Computed values

| Compound | Space group | Theory | Remark | Result |
|---|---|---|---|---|
| rhombohedral BiI3 | R-3 | r2SCAN0 | - | unit cell volume (hexagonal axes, 24 atoms) 1104 Å³; volume per atom 46.02 Å³ |
| ordered Sr<sub>0.25</sub>Ca<sub>0.75</sub>Sn<sub>1.5</sub>Ge<sub>0.5</sub>P<sub>2</sub> | R-3m, no. 166 | DFT-r2SCAN | - | volume of the conventional unit cell (hexagonal axes, 60 atoms) 1445 Å³ |
| Ba2ZnOsO6 | Fm-3m | rev-vdW-DF2 | - | unit cell volume 534.1 Å³; number of atoms in the cell 40; volume per atom 13.35 Å³ |
| Nd<sub>4</sub>As<sub>3</sub>Te | Cmmm, no. 65 | r2SCAN+rVV10 | - | volume of the conventional unit cell (16 atoms) 453.0 Å³ |
| B2 RuTi | - | PBE+SOC | - | conventional cell volume 29.24 Å³; number of formula units Z 1 |
| NbTaAl<sub>2</sub>Se<sub>8</sub> | C2/m, no. 12 | SevenNet-0 (machine-learned potential) | - | unit cell volume 533.8 Å³; number of formula units Z 2 |
| tetragonal InTe | I4/mcm | DFT-HSE06 | - | volume of the conventional unit cell (16 atoms) 528.7 Å³; volume per atom 33.04 Å³ |
| ordered PbZnSe<sub>1.5</sub>Te<sub>0.5</sub> | Pm, no. 6 | DFT (LDA) | - | unit cell volume 216.1 Å³; number of atoms in the cell 8 |
| TiRu2CN2 | Cm | HSEsol | doubtful: it relaxed to a cell whose proportions differ from the given one's by over 8% | unit cell volume (Z = 2) 118.6 Å³; volume per atom 9.884 Å³ |
| NiCo<sub>2</sub>MnB<sub>2</sub> | Cm, no. 8 | DFT-PBEsol | - | conventional cell volume (12 atoms) 102.3 Å³ |
| HfGeSi<sub>2</sub>O<sub>8</sub> | I-4m2, no. 119 | MACE-MPA-0 (machine-learned potential) | - | cell volume 246.1 Å³; number of formula units Z 2 |
| BiMgK | P4/nmm, no. 129 | AM05 | - | cell volume (Z = 2) 202.1 Å³ |